Calculated properties

compound  symmetry  case  method  result
monoclinic NbPt7  C2/m  -  r2SCAN  interband ε2 (3 eV) 19; interband ε2 (5 eV) 6.7
tetragonal CaFeC  P4/nmm  -  MS-B86bl  density of states within about 0.2 eV of the Fermi level 0.553 states/eV per atom
orthorhombic Cu2In2O5  Pna2_1  (100) slab, half a layer of O termination above Cu, In, half a layer of O, O, 2 O, In, Cu, Cu, In, 2 O, O, 2 O, In, Cu, Cu, In, 2 O and O  r2SCAN  outer atoms move out from slab middle (O) -0.08 Å
tetragonal HfTi4Mn5  P4/mmm  -  r2SCAN  plasma frequency 4.25 eV; rms Fermi velocity 3.32 ×10⁵ m/s; resistivity times mean free path 9.55 ×10⁻¹⁶ Ω m²; lowest plasma frequency 2.25 eV; highest plasma frequency 4.95 eV; resistivity times mean free path along best axis 7.03 ×10⁻¹⁶ Ω m²